Calculated properties

Calculations on BaPO3 [Fm-3m] with DFT-HSE06 yield a volume of the conventional unit cell of 470.6 Å³ and a number of atoms in the cell of 40.
With PET-OMat-S (machine-learned potential), we obtain for Li2Co3NbO8 [R-3m] a unit cell volume (hexagonal axes) of 416.9 Å³ and a number of atoms in the cell of 42.
With PET-OMat-S (machine-learned potential), we obtain for In4Al2P3Sb3 [P3m1] a unit-cell volume of 350.5 Å³ and a number of atoms in the cell of 12.
With DFT-r2SCAN, we obtain for Mg4Rh3Pt9 [Pm-3m] a unit-cell volume of 478.1 Å³, a number of formula units Z of 2 and a volume per atom of 14.94 Å³.
With SevenNet-l3i5+D3(BJ) (machine-learned potential), we obtain for TiSnS4 [P3m1] a volume of the unit cell of 123.3 Å³ and a number of formula units Z of 1.
With GFN1-xTB (tight binding), we obtain for ordered Sn0.375Ge0.625 [Pmm2] a cell volume (8 atoms) of 217.0 Å³.
With DFT-r2SCAN, we obtain for BaNi2Zn [Pmma] a cell volume of 162.0 Å³, a number of atoms in the cell of 8 and a volume per atom of 20.25 Å³.
With PET-OMAD-S (machine-learned potential), we obtain for Mg4Ag4SbAs3 [P-43m] a unit cell volume (12 atoms) of 246.7 Å³.
With PET-MAD-S 1.6 (machine-learned potential), we obtain for WRe3S4Te4 [R3m] a unit cell volume (hexagonal axes, Z = 3) of 775.0 Å³.
Calculations on In3Al3PSb5 [P3m1] with DFT (LDA) yield a unit cell volume (12 atoms) of 355.6 Å³.
With DFT-r2SCAN, we obtain for Rh4CuAl3 [Pmmm] a unit cell volume of 104.4 Å³ and a number of formula units Z of 1.
With DFT-r2SCAN, we obtain for BaUO3 [Pnma] a unit cell volume (Z = 4) of 345.0 Å³.
Calculations on PtGe2 [Pnnm] with DFT-r2SCAN yield a volume of the unit cell of 106.2 Å³ and a number of atoms in the cell of 6.
Calculations on GdNi4In [F-43m] with SevenNet-0 (machine-learned potential) yield a unit cell volume (Z = 4) of 352.9 Å³ and a volume per atom of 14.71 Å³.
With DFT-r2SCAN, we obtain for Ca3YTe4 [Cmmm] a cell volume of 502.9 Å³ and a number of atoms in the cell of 16.
With DFT-HSE06, we obtain for Pb2CdSTe2 [P-3m1] a volume of the unit cell (6 atoms) of 177.2 Å³.
With DFT-PBEsol, we obtain for ScAg2Al [Fm-3m] a conventional cell volume of 276.0 Å³ and a number of formula units Z of 4.
With DFT-PBEsol, we obtain for PbMgCd2Zn2Se6 [Cm] a unit-cell volume of 623.6 Å³ and a number of formula units Z of 2.
With DFT (LDA), we obtain for LaIrP [I41md] a unit cell volume (Z = 4) of 238.0 Å³.
With DFT-PBE, we obtain for TiWSi4 [Cmmm] a conventional cell volume of 167.8 Å³ and a number of formula units Z of 2.
With rVV10, we obtain for HfTiTe6 [P1] a cell volume V of 704.8 Å³, a number of formula units Z of 3 and a volume per atom of 29.37 Å³.
With DFT-r2SCAN, we obtain for ScMoO2 [P6_3/mmc] a cell volume of 212.3 Å³ and a number of formula units Z of 4.
Calculations on Sr3OTe2 [P-3m1] with mBEEF yield a conventional cell volume of 182.6 Å³ and a number of formula units Z of 1.
Calculations on B2NP [R3m] with SevenNet-0 (machine-learned potential) yield a cell volume V (hexagonal axes) of 104.8 Å³ and a number of atoms in the cell of 12.
With vdW-DF, we obtain for AuCd-type MoIr a unit cell volume of 61.67 Å³ and a number of formula units Z of 2.
With PET-OMat-S (machine-learned potential), we obtain for Ta2VMoGa2 [P-4m2] a unit cell volume (6 atoms) of 95.72 Å³ and a volume per atom of 15.95 Å³.
With r2SCAN+rVV10+SOC, we obtain for CsPb2F5 [I4/mmm] a volume of the conventional unit cell of 296.6 Å³ and a number of atoms in the cell of 16.
With r2SCAN+U, we obtain for Ni3UO6 [I4/mmm] a volume of the unit cell of 449.6 Å³ and a number of formula units Z of 4.
Calculations on Cr3RuAg4B2 [P4/mbm] with DFT-PBE yield a cell volume of 295.8 Å³ and a number of atoms in the cell of 20.
With DFT-HSE06, we obtain for Zr6N6Te2S [P-31m] a volume of the conventional unit cell (15 atoms) of 238.4 Å³ and a volume per atom of 15.90 Å³.
Calculations on MoPt3 [P6_3/mmc] with DFT-r2SCAN yield a conventional cell volume of 122.0 Å³, a number of atoms in the cell of 8 and a volume per atom of 15.25 Å³.
Calculations on Ba6As2NS [P21/c] with r2SCAN+rVV10 yield a volume of the conventional unit cell (Z = 2) of 683.6 Å³.